DFT results

According to r²SCAN, orthorhombic YAu (Pnma) has an average Bader charge of Y of 1.73 e and an average Bader charge of Au of -1.73 e.
According to GGA-PBEsol, monoclinic Nb4CN3 (Pm) has a lowest zone-center optical phonon frequency (negative if imaginary) of 129.2 1/cm, an electron-phonon mass enhancement parameter λ of 0.820 and an electron mean free path (EMFP) at 300 K of 2.643 nm.
According to r2SCAN+rVV10 shifted to the HSE06 gap, orthorhombic RbK2Sn2Br7 (Imm2) has a refractive index for 589 nm light polarised parallel to the a-axis of 2.67, a refractive index for 589 nm light polarised parallel to the b-axis of 2.16 and a nc(589 nm) of 2.02.
According to PBE0, tetragonal BeMgSn2As4 (I-42m) has a calculated direct band gap of 1.502 eV.
According to r2SCAN + spin-orbit coupling, mobile electrons in tetragonal ordered Mg0.2Cd0.8Se (I-4) has a thermopower at 300 K for a doping level of 1e+18 cm⁻³ of -239 μV K⁻¹, a thermopower at 300 K for a doping level of 1e+19 cm⁻³ of -85 μV K⁻¹ and a thermopower at 300 K for a doping level of 1e+20 cm⁻³ of -24 μV K⁻¹.
According to r2SCAN+U, MgV4O4(PO4)4 (P-1) has a Vzz at the Mg nucleus of 0.82 ×10²¹ V/m², an asymmetry parameter η of the Mg EFG tensor of 0.55, an absolute value of eQV_zz/h at the magnesium nucleus of 3.94 MHz and a highest ν_NQR(Mg) of 1.12 MHz.
According to r2SCAN+rVV10, stannite-type Cu2HgSiTe4 has a shear modulus μ of 24 GPa and a modulus of elasticity of 63 GPa.
According to r²SCAN, rhombohedral Y (R-3m) has a Drude plasma frequency of 2.55 eV, a root-mean-square Fermi velocity of 2.59 ×10⁵ m/s, a ρλ of 22.2 ×10⁻¹⁶ Ω m², a min. plasma freq. of 1.84 eV, an ωp,max of 2.84 eV and a ρ0λ along the best axis of 19.0 ×10⁻¹⁶ Ω m².
According to GGA-PBEsol, orthorhombic W2Co3Al (Cmmm) (-3.6% biaxial strain in the (001) plane) has a lowest zone-center optical phonon frequency (negative if imaginary) of 58.97 1/cm.
According to DFT-LDA, tetragonal ordered Ge0.75Si0.25 (P-4m2) (at 8 GPa) (remark: doubtful: the gap is so narrow that the bands may be inverted) has a CBM effective mass of 0.38 m0.
At the MACE-MPA-0 (machine-learned potential) level, monoclinic LaAl (P2_1/m) shows a volume of 29.7 Å³ per atom.
At the GGA-PBEsol level, La5Ta2O12 (C2/m) (remark: doubtful: a missing or small moment may come from starting with too little spin, or none) shows a calculated band gap of 0.00 eV.